Computed values

r²SCAN+rVV10 run on Ba9Bi3N2 [P-3m1] finished: g(E_F) = 0.52 per eV per atom
DFT-r2SCAN run on RhSi (rhodium silicide) [P21/c] finished: cohesive energy = 5.88 eV atom⁻¹
DFT-r2SCAN run on La2CeYN4 [P2/m] finished: lightness in the CIE L*a*b* color space = 57, a* (CIELAB colour) = -4, color parameter b* = -3, metric chroma C*_ab = 5
r²SCAN + spin-orbit coupling run on NaLiScF5 [C2/c] finished: hole-band spin splitting = 0.00 meV, valence-band spin-splitting coefficient α = 0.00 eV Å, SOC-induced conduction-band spin splitting = 0.00 meV, conduction band spin splitting parameter α_c = 0.00 eV Å
DFT-r2SCAN run on Ti3CN2 [Immm], (011) surface, ending in N over Ti and N finished: vacuum work function = 4.6 eV
r²SCANh run on Zn8Al8BiAs7S8 [Cm] finished: calculated band gap = 1.0 eV
r²SCAN+rVV10 run on BiSiTe3 [R-3] finished: G = 13.4 GPa, Young's modulus = 33.8 GPa, Poisson's ratio ν = 0.26, crystal density = 6.12 g/cc, bulk modulus (K) = 20.7 GPa, elastic anisotropy (universal index) = 2.1
DFT-r2SCAN run on CaAg2TiS4 [I-42m] finished: largest longitudinal piezoelectric stress constant = 0.43 C/m², maximum d_33 over all directions = 28.0 pC/N, magnitude of the hydrostatic piezoelectric coefficient d_h = 0.0 pC/N, longitudinal g_max = 239 mV m/N, largest squared electromechanical coupling coefficient for thickness vibration = 2.9 %, maximum TSM electromechanical coupling k² = 20.7 %
DFT-r2SCAN run on KFeP2S7 [C2] finished: minimum phosphorus–sulfur bond distance d_min = 2.01 Å, minimum iron–sulfur bond distance d_min = 2.43 Å, minimum potassium–sulfur bond distance d_min = 3.39 Å
DFT-HSE06 run on Cu(NH3)2Br [C2/c] finished: ion-clamped dielectric constant = 3.05, refractive index n = 1.75, birefringence magnitude = 0.171, sub-gap reflectivity R = 0.074, high-frequency polarizability α_∞ = 10.5 Å³ per formula unit
DFT-r2SCAN run on CuZn2Ga6 [R3] finished: copper electric field gradient (V_zz) = -0.62 ×10²¹ V/m², η_Q(Cu) = 0.00, size of the Cu NMR quadrupolar coupling C_Q = 3.28 MHz, highest ν_NQR(Cu) = 1.64 MHz
DFT-HSE06 run on Pt in place of Ti at the interface of TiSi(001) on Si(111), 1.95×10¹⁴ per cm² (remark: another sort of site lies lower; the contact is strongly strained; an idealized interface; the same calculation in r2SCAN failed its lab check) finished: segregation energy from bulk TiSi = -0.51 eV
DFT-HSE06 run on YTe (yttrium monotelluride) [P63/mmc] finished: calculated E_g (with SOC) = 0.00 eV; vs expt.: YTe (Fm-3m): band gap 0 eV (a metal, no gap)
PET-MAD-S 1.6 (machine-learned potential) run on K3RbF8 [Immm] finished: volume = 17 A^3/atom
r²SCAN+rVV10 with HSE06 band edges run on BaHgSe2 [Pmc21], Hg on the Se site, Wyckoff site 2a, x = 0, y = 0.23, z = 0.62 finished: no-phonon line energy for hole trapping by the defect in charge state 0 = 0.98 eV, lattice relaxation energy for hole capture by the 0 charge state = 0.31 eV, average phonon energy for hole capture in charge state 0 = 12 meV, lower-bound estimate of the Huang–Rhys parameter S for hole trapping in charge state 0 = 25.7, ΔE_b (classical, nonradiative hole capture, q = 0) = 0.36 eV, luminescence band maximum for radiative capture of a hole by the defect with charge 0 = 0.67 eV
DFT-r2SCAN run on Ag2CuSbSe4(100) [I-42m], 8.6-Å-thick slab finished: mean nearest-neighbor separation = 2.496 Å, slab thickness d between the centres of the outermost atoms = 8.640 Å, shortest nearest-neighbor distance = 2.417 Å
r²SCAN+rVV10 run on Fe2TiSi [Fm-3m] finished: volume = 11 A^3/atom
DFT-r2SCAN run on Ba3Lu2MoO9 [P-3m1] finished: size of the Mo NMR quadrupolar coupling C_Q = 0.773 MHz, highest ν_NQR(Mo) = 0.232 MHz
DFT-r2SCAN run on Ag6(TeO6)(O2) [R-3] finished: mean Ag Bader volume = 17.8 Å³, mean Te Bader volume = 8.8 Å³, mean O Bader volume = 11.6 Å³
DFT-r2SCAN run on Na2IrH5 [Pnma] finished: Ir 5d PDOS per atom integrated over occupied states = 8.2, centroid of the occupied Ir 5d PDOS (E_VBM = 0) = -1.29 eV, H 1s PDOS per atom integrated over occupied states = 1.3, centroid of the occupied H 1s PDOS (E_VBM = 0) = -2.97 eV
r²SCAN+U run on MgMn2O4 [Cc] finished: energy separation to the next valence band of the same spin = 0.04 eV
DFT-r2SCAN run on Ti8C2N3 [R-3m], (01-15) surface finished: vacuum work function = 3.4 eV
DFT-r2SCAN run on TmMoO4F [P21/c] finished: elastic stiffness C46 = 4.7 GPa
r²SCAN+rVV10 run on a-Se62Ge28Si10 (remark: a learned potential made the glass) finished: mass per unit volume = 4.128 g/cc, Young's modulus = 18.327 GPa, mean coordination number ⟨r⟩ = 2.720, average bond length = 2.371 Å, formation energy relative to the pure elements = -0.247 eV atom⁻¹